First-principles data

[r2SCAN] Fe4PtPd2Ni3 [P4mm], chromium-for-iron substitution (site 4 of 4), 25% Cr (remark: doubtful): lattice constant c = 17.96 Å
[r2SCAN] chalcopyrite silver thiogallate [I-42d], +3.6% biaxial strain in the (100) plane (remark: doubtful: two programs disagree under PBEsol): lattice constant c = 10.78 Å, shortest distance from S to its first shell of neighbours = 2.299 Å; vs lab value: unstrained AgGaS2 (I-42d): c = 10.28 Å